[r2SCAN] Cu₅GeP (space group P4/mmm, tetragonal): ρλ product along the least favorable axis = 13.1 ×10⁻¹⁶ Ω m²
[HSE06] rosenhahnite (Ca₃Si₃O₁₀H₂): computed band gap Eg = 6.63 eV
[GFN1-xTB (tight binding)] InB3NP3 (space group Pm), at 9 GPa: density of electronic states g(E) within roughly 0.2 eV on either side of the Fermi level = 0.219 states/eV per atom
[r2SCAN] InCo₃La₃ (space group Cmcm, orthorhombic): n(La 5d) per atom summed over filled states = 2.3, centre of gravity of the occupied La 5d states with respect to the Fermi energy = -1.79 eV, n(La 4f) per atom summed over filled states = 0.2, centre of gravity of the occupied La 4f states with respect to the Fermi energy = -1.25 eV, n(Co 3d) per atom summed over filled states = 7.8, centre of gravity of the occupied Co 3d states with respect to the Fermi energy = -1.94 eV